DFT-r2SCAN gives tetragonal PrMg12 [No. 139] a bare conduction-electron plasma energy E_p of 4.25 eV, a minimum unscreened plasma energy over polarizations of 3.52 eV, a ħω of the lowest plasmon of 10.98 eV, a plasmonic FOM (−Re ε/Im ε) at 633 nm of 1.1, a solar absorptance of an opaque sample of 24 % and a visible light transmittance of a 10 nm film of 17 %.
HISS+SOC predicts that a V_Se (q = 0) center (site 7 of 7) in triclinic ordered In0.5Ga0.5S0.125Se0.875 [No. 1] (32-atom host supercell) has a calculated largest E_g near the Fermi energy of 1.093 eV and a calculated energy gap between occupied and unoccupied states of 1.093 eV.
MACE-MPA-0 (machine-learned potential) gives AsAl3N3Sb [Cm] a bulk modulus of 41 GPa.
r2SCAN+rVV10 gives Ir2Si3S3 [R-3] a bulk modulus of 152 GPa.
DFT-HSE06 gives monoclinic CsReOF6 [No. 14] an electronic part of the relative permittivity (ε_el) of 2.27, a refractive index of 1.51, a linear birefringence of 0.009, an electronic zero-frequency reflectivity R(0) of 0.041 and an optical polarizability of 10.9 Å³ per formula unit.
r2SCAN+rVV10 shifted to the HSE06 gap predicts that trigonal C6H10O3 [No. 145] has a direct absorption onset at α = 1 μm⁻¹ of 6.39 eV, a calculated absorption onset relative to the band gap of 0.12 eV, a direct absorption onset at α = 10 μm⁻¹ of 6.51 eV, a linear absorption coefficient (direct transitions, 589 nm) of 0.00 per μm and a photovoltaic efficiency limit of a 0.5 μm film from direct optical transitions of 0.0 %.
r2SCAN and r2SCAN+rVV10 predicts that trigonal BaCu2GeSe4 [No. 152] has a highest infrared-active longitudinal optical mode frequency of 283 1/cm.
DFT-r2SCAN predicts that monoclinic La3Cu4Ga2 [No. 12] has a density of electronic states at ε_F of 0.75 per eV per atom.
DFT-r2SCAN predicts that orthorhombic Sc4Cu3Zn [No. 47] has a shortest Sc–Cu distance of 2.78 Å and a shortest Sc–Zn distance of 2.82 Å.
r2SCAN shifted to the HSE06 gap predicts that orthorhombic SrEuO(BO3) [No. 62] has a direct absorption onset at α = 1 μm⁻¹ of 3.60 eV, a calculated absorption onset relative to the band gap of 0.02 eV, a direct absorption onset at α = 10 μm⁻¹ of 3.65 eV, a linear absorption coefficient (direct transitions, 589 nm) of 0.00 per μm and a photovoltaic efficiency limit of a 0.5 μm film from direct optical transitions of 0.9 %.
DFT-r2SCAN gives a V_Ga (q = 0) center in rhombohedral GaZr4N4 [No. 160] a change in total cell magnetization due to one vacancy of 0.66 μB.
DFT-r2SCAN gives hexagonal YNb3S6 [No. 193] (at a temperature of 300 K) a median group velocity v_g of the heat carriers in the direction of maximum thermal conductivity of 2.5 km s⁻¹ and a median lifetime of heat-carrying phonons along the direction of highest thermal conductivity of 18 ps.